{"formula": "DyPt3B", "sg": "P4mm", "xc": "r2SCAN", "average Dy vibrational frequency ω_av [cm-1]": 95, "average Pt vibrational frequency ω_av [cm-1]": 117, "average B vibrational frequency ω_av [cm-1]": 478}
{"formula": "trigonal K3TmNb2O8", "sg": "P-3m1, trigonal", "xc": "r2SCAN", "electron effective mass m* [m_0]": 1.20}
{"formula": "rhombohedral Li2(BH4)(NH2)", "sg": "R-3, rhombohedral", "xc": "r2SCAN", "r²SCAN energy gap without spin-orbit interaction [eV]": 4.80}
{"formula": "amorphous Hf0.6Ge0.4O2 on GaN", "xc": "r²SCAN with hybrid band edges", "remark": "a learned potential made the glass; this method failed a lab check: barrier for electrons", "conduction band offset (CBO, the insulator relative to the semiconductor) [eV]": 1.644}